r2SCAN+SOC predicts that CuSrSb (space group P6_3/mmc) (remark: The undoped crystal's own electrons and holes change the coefficient by 10 μV/K or more up to 10¹⁹ per cm³ at 300 K, up to 10¹⁹ at 600 K and up to 10²⁰ at 900 K, and the second set's often at heavier doping and lower temperature too. Those values hang on the overlap, and on giving electrons and holes the same relaxation time. r2SCAN can close a real gap. HSE06 gives these bands a gap of 0.23 eV) has an equilibrium electron-hole pair density of the undoped crystal at 300 K of 1.5e+19 per cm³, an equilibrium electron-hole pair density of the undoped crystal at 600 K of 3.7e+19 per cm³ and an equilibrium electron-hole pair density of the undoped crystal at 900 K of 7.4e+19 per cm³.
HSE06+SOC predicts that GeAs2Se4 (space group R-3m) has an equilibrium electron-hole pair density of the undoped crystal at 600 K of 4.4e+16 per cm³ and an equilibrium electron-hole pair density of the undoped crystal at 900 K of 1.2e+18 per cm³.
r2SCAN+SOC predicts that AlCuTe2 (space group Pm) (remark: The undoped crystal's own electrons and holes change the coefficient by 10 μV/K or more up to 10¹⁸ per cm³ at 900 K, and the second set's often at heavier doping and lower temperature too. Those values hang on the gap, and on giving electrons and holes the same relaxation time. r2SCAN usually makes a gap too narrow. HSE06 gives these bands a gap of 1.30 eV) has an equilibrium electron-hole pair density of the undoped crystal at 600 K of 3.9e+15 per cm³ and an equilibrium electron-hole pair density of the undoped crystal at 900 K of 1.9e+17 per cm³.
r2SCAN+SOC predicts that ScPt2Si (space group Cmcm) (remark: The undoped crystal's own electrons and holes change the coefficient by 10 μV/K or more up to 10²¹ per cm³ at 300 K, up to 10²¹ at 600 K and up to 10²¹ at 900 K, and the second set's often at heavier doping and lower temperature too. Those values hang on the overlap, and on giving electrons and holes the same relaxation time) has an equilibrium electron-hole pair density of the undoped crystal at 300 K of 5.6e+21 per cm³, an equilibrium electron-hole pair density of the undoped crystal at 600 K of 5.6e+21 per cm³ and an equilibrium electron-hole pair density of the undoped crystal at 900 K of 5.6e+21 per cm³.
HSE06+SOC predicts that In2Te5 (space group I4/m) has an equilibrium electron-hole pair density of the undoped crystal at 900 K of 2.4e+16 per cm³.
HSE06 gives TbP (space group Fm-3m) an equilibrium electron-hole pair density of the undoped crystal at 300 K of 2.3e+20 per cm³, an equilibrium electron-hole pair density of the undoped crystal at 600 K of 2.4e+20 per cm³ and an equilibrium electron-hole pair density of the undoped crystal at 900 K of 2.7e+20 per cm³.
r2SCAN+SOC predicts that InMgY (space group P-62m) (remark: The undoped crystal's own electrons and holes change the coefficient by 10 μV/K or more up to 10²⁰ per cm³ at 300 K, up to 10²¹ at 600 K and up to 10²¹ at 900 K, and the second set's often at heavier doping and lower temperature too. Those values, of which some even have their sign reversed, hang on the overlap, and on giving electrons and holes the same relaxation time. r2SCAN can close a real gap. HSE06 gives these bands no gap) has an equilibrium electron-hole pair density of the undoped crystal at 300 K of 3e+20 per cm³, an equilibrium electron-hole pair density of the undoped crystal at 600 K of 3.5e+20 per cm³ and an equilibrium electron-hole pair density of the undoped crystal at 900 K of 4.4e+20 per cm³.
HSE06+SOC predicts that SnBe2GeAs4 (space group I-4) has an equilibrium electron-hole pair density of the undoped crystal at 600 K of 2.9e+14 per cm³ and an equilibrium electron-hole pair density of the undoped crystal at 900 K of 3.2e+16 per cm³.
r2SCAN+SOC gives BOS (space group P1) (remark: The undoped crystal's own electrons and holes change the coefficient by 10 μV/K or more up to 10¹⁸ per cm³ at 900 K, and the second set's often at heavier doping and lower temperature too. Those values hang on the gap, and on giving electrons and holes the same relaxation time. r2SCAN usually makes a gap too narrow. HSE06 gives these bands a gap of 2.17 eV) an equilibrium electron-hole pair density of the undoped crystal at 900 K of 4.9e+16 per cm³.
r2SCAN+SOC gives GaInAg2S4 (space group I-4) (remark: The undoped crystal's own electrons and holes change the coefficient by 10 μV/K or more up to 10¹⁸ per cm³ at 900 K, and the second set's often at heavier doping and lower temperature too. Those values hang on the gap, and on giving electrons and holes the same relaxation time. r2SCAN usually makes a gap too narrow. HSE06 gives these bands a gap of 1.83 eV) an equilibrium electron-hole pair density of the undoped crystal at 600 K of 4.3e+14 per cm³ and an equilibrium electron-hole pair density of the undoped crystal at 900 K of 4.2e+16 per cm³.
r2SCAN+SOC gives Sc2O2Se (space group P63/mmc) an equilibrium electron-hole pair density of the undoped crystal at 900 K of 2.5e+16 per cm³.
r2SCAN+SOC predicts that AlGaZnTe2Se2 (space group P1) has an equilibrium electron-hole pair density of the undoped crystal at 900 K of 1e+15 per cm³.